When an orthorhombic SrZnO₂(001)/orthorhombic SrCO₃(001) junction is calculated with r2SCAN+rVV10, the separation work is 0.928 J m⁻², the shortest interatomic distance across the interface is 2.34 Å and the dipole-induced potential shift at the interface is 1.55 eV.
When the (100) facet of cubic Cu₇LaO₁₂ (Im3̄) (outermost layer LaCu₃O₄, subsurface 2 O, from the bulk band edges) is calculated with hybrid DFT (HSE06), the VBM depth below vacuum is 5.86 eV.
When Co2PdPt3 (P-3m1) is calculated with DFT (r2SCAN), the volume is 14.1 Å^3/atom.
When monoclinic strontium titanium oxide (SrTiO₃) (P2₁/m) is calculated with DFT (r2SCAN), the CBM shift per unit temperature at 300 K excluding lattice expansion is -0.57 meV/K, the zero-point shift ΔE_CBM excluding lattice expansion is -460 meV and the fixed-lattice ΔE_CBM(300 K) is -545 meV.
We ran r2SCAN+rVV10 on a trigonal SiTe₂(0001)/tetragonal Ga₂Te₅(101) junction (remark: this method failed a lab check: work of separation) and found that its separation work is 0.15 J m⁻².
We ran DFT (PBEsol) on rhombohedral AgH₃N₃C₃O₃Cl (R3m) and found that its compression modulus is 14 GPa.
We ran DFT (r2SCAN) on rhombohedral Y₈C₃NSe₃ (R3̄m) and found that its electric field gradient (EFG) Vzz at carbon nuclei is 0.36 ×10²¹ V/m², its (Vxx − Vyy)/Vzz at the C site is 0.50, its electric field gradient (EFG) Vzz at nitrogen nuclei is 0.08 ×10²¹ V/m², its (Vxx − Vyy)/Vzz at the N site is 0.00, its N NQCC (absolute value) is 0.042 MHz and its highest-frequency N NQR line is 0.031 MHz.
When monoclinic C₆H₁₃Cl₂Fe₂NO₁₁ (Cc) is calculated with r2SCAN+U+rVV10, the energy above the convex hull is 101 meV atom⁻¹ and the mass per unit volume is 1.95 g/cm3.
When orthorhombic Ni₅Mo (Cmmm) is calculated with DFT (PBEsol), the lowest zone-center optical phonon frequency (negative if imaginary) is 172.3 1/cm.
When Li7W5O16 (Cm) is calculated with r2SCAN+U+rVV10, the frequency of the lowest-lying optical mode is -255 1/cm.
When ScRu on CdSe(10-10) is calculated with DFT (r2SCAN), the energy per unit interface area is -0.65 J m⁻².
We ran r2SCAN with independent particles and HSE06's gap, at long wavelengths on tetragonal Al₃BaLiN₄ (P4₂/m) (gap: HSE06, wavelength: 589, thickness: 500) and found that its static refractive index in the independent-particle approximation is 2.16 and its static birefringence Δn (IPA) is 0.053.
We ran r2SCAN + SOC on orthorhombic HfAg₂SrF₈ (Pmmm) and found that its magnitude of the valence-band spin splitting is 0.00 meV, its k-linear spin-splitting coefficient of the valence band is 0.00 eV Å, its conduction-band spin splitting Δc is 0.00 meV and its conduction band spin splitting parameter αc is 0.00 eV Å.
When monoclinic SbSeO₃F (P2₁/m) is calculated with r2SCAN+rVV10, the energy above the convex hull is 45 meV atom⁻¹, the cohesive energy of the solid is 3.84 eV atom⁻¹, the mass per unit volume is 4.56 g/cm3 and the heat of formation with spin-orbit effects included is -1.343 eV atom⁻¹.
We ran r2SCAN+rVV10 on monoclinic Hg₃Cs₂Cl₈ (C2/m) and found that its energy above the convex hull is 49 meV atom⁻¹, its cohesive energy of the solid is 2.40 eV atom⁻¹, its mass per unit volume is 4.36 g/cm3 and its heat of formation with spin-orbit effects included is -1.301 eV atom⁻¹.
We ran r2SCAN+U on monoclinic MoK₂Cl₂F₄ (C2/m) and found that its formation energy from the elements is -2.55 eV atom⁻¹.
We ran DFT (r2SCAN) on the (202̄1) facet of AlB2-type uranium diboride and found that its surface energy γ is 2.76 J m⁻².
When Hf4BiAsP2 (P-6m2) is calculated with r2SCAN+SOC, the mean density of states in a window of roughly ±0.4 eV centred on EF is 0.248 states/eV per atom.
We ran DFT (r2SCAN) on orthorhombic AlKH₂ (Cmcm) and found that its electron density-of-states effective mass is 0.50 mₑ, its conduction band effective density of states Nc at 300 K is 9e+18 cm^-3, its energy of the next conduction band above the lowest one is 0.73 eV, its hole effective mass is 0.37 mₑ, its hole DOS effective mass is 5.9 mₑ and its Nv at 300 K is 3.6e+20 cm^-3.
We ran SevenNet-l3i5 (machine-learned potential) on hexagonal ordered Hf₁.₅Ti₀.₅CN (P6̄m2) and found that its volume is 11.8 Å^3/atom.
We ran DFT (r2SCAN) on rhombohedral Mo₃Te₄ (R3̄) and found that its second-order elastic constant C15 is -9.5 GPa.
When monoclinic MgCdAsO₄F (C2/c) is calculated with DFT (r2SCAN), the occupation n_2p per O atom is 5.1, the band center ε_2p − E_VBM of occupied O states is -2.01 eV, the occupation n_2p per F atom is 5.8 and the band center ε_2p − E_VBM of occupied F states is -3.10 eV.
When the La–La complex (LaHf–LaHf) in orthorhombic hafnium dioxide (HfO₂) (Pca2₁) is calculated with hybrid DFT (HSE06) (remark: the host may rearrange around La_Hf–La_Hf(+1)), the spin magnetic moment in the +1 charge state is 1 Bohr magnetons.
When holes in TlPO3 (P21/c) is calculated with r2SCAN + SOC, the maximum PF/τ at 300 K is 13 ×10¹⁰ W/(m K² s), the maximum PF/τ at 600 K is 23 ×10¹⁰ W/(m K² s) and the maximum PF/τ at 900 K is 27 ×10¹⁰ W/(m K² s).
We ran DFT (r2SCAN) on tetragonal Au₅Y₄Sr (P4/mmm) and found that its N(EF) with SOC is 0.48 per eV per atom.
When rhombohedral AmKSe₂ (R3̄m) is calculated with r2SCAN+rVV10, the americium site moment is 6.01 Bohr magnetons and the selenium site moment is -0.14 Bohr magnetons.
We ran r2SCAN+rVV10 on KTlAsSe3 (Pmmn) and found that its luminous transmittance of a 10 nm thick film is 67 %, its width of the hyperbolic frequency range is 1.26 eV and its mean interband ε″ (800–2500 nm) is 1.4.
When YbZnPb (P63mc) is calculated with r2SCAN + SOC (remark: The undoped crystal's own electrons and holes change the coefficient by 10 μV/K or more up to 10²¹ per cm³ at 300 K, up to 10²¹ at 600 K and up to 10²¹ at 900 K, and the second set's often at heavier doping and lower temperature too. Those values, of which some even have their sign reversed, hang on the overlap, and on giving electrons and holes the same relaxation time. r2SCAN can close a real gap), the conductivity-to-relaxation-time ratio (undoped, a direction, 300 K) is 100 ×10¹⁸ per Ω m s, the conductivity-to-relaxation-time ratio (undoped, a direction, 600 K) is 160 ×10¹⁸ per Ω m s, the conductivity-to-relaxation-time ratio (undoped, a direction, 900 K) is 210 ×10¹⁸ per Ω m s, the intrinsic c-axis conductivity per unit relaxation time (σc/τ) at T = 300 K is 32 ×10¹⁸ per Ω m s, the intrinsic c-axis conductivity per unit relaxation time (σc/τ) at T = 600 K is 47 ×10¹⁸ per Ω m s and the intrinsic c-axis conductivity per unit relaxation time (σc/τ) at T = 900 K is 62 ×10¹⁸ per Ω m s.
We ran DFT (r2SCAN) on the (102̄) facet of monoclinic RuY₂O₆ (P2₁/c) and found that its VBM depth below vacuum is 6.23 eV.
When Bi6O8S (R-3) is calculated with HLE16 (remark: doubtful), the orientationally averaged effective hole mass (harmonic average) is 2.399 mₑ.
When tetragonal ordered Sn₀.₇₅Ge₀.₂₅ (P4̄m2) (T = 300 K) is calculated with DFT (r2SCAN), the median free path ℓ of the phonons that carry heat is 270 nm, the median group velocity vg of the heat carriers is 2.0 km/s and the median relaxation time τ of the heat carriers is 130 ps.
When an orthorhombic AuSn₄(010)/monoclinic ZrO₂(111̄) junction is calculated with r2SCAN+rVV10, the shortest interatomic distance across the interface is 2.13 Å and the dipole-induced potential shift at the interface is 0.50 eV.